We ran HSE on SnRbBr$_2$F (space group P2$_1$/m) and found that its computed E$_{gap}$ is 3.61 eV. We ran HSE on Fe$_2$Cu$_4$Y$_2$Sr$_4$O$_{15}$ (space group Fmmm) and found that its computed E$_{gap}$ is 0.73 eV. When selenium tetrachloride (space group C2/c) is calculated with HSE06+D3, the computed E$_{gap}$ is 3.87 eV. When Li4ZnAs2 (space group R-3m) is calculated with rSCAN, the computed E$_{gap}$ is 1.00 eV. We ran r²SCAN on CsCl-type InRh ((001) plane strained biaxially by +3%) and found that its computed E$_{gap}$ is 0.00 eV. We ran HISS on TiAl2 (space group P21/m) (on the lattice of NiAl2) and found that its computed E$_{gap}$ is 0.00 eV. When AsClF2 (space group Ama2) is calculated with HSE, the computed E$_{gap}$ is 5.59 eV. When OsBe$_4$Ge (space group F-43m) (fixed Be$_4$FeGe cell) is calculated with DFT-LDA, the computed E$_{gap}$ is 0.00 eV. We ran HSE on ZrSn2O4 (space group P21/c) and found that its computed E$_{gap}$ is 2.53 eV. When RhBa$_5$Br$_5$ (space group C2/m) is calculated with HSE, the computed E$_{gap}$ is 0.45 eV. When PbBrI (space group R-3m) is calculated with HSE06+D3, the computed E$_{gap}$ is 2.83 eV. When Ba$_2$GeTe$_2$Se$_2$ (space group P2$_1$/m) is calculated with HSE, the computed E$_{gap}$ is 1.55 eV.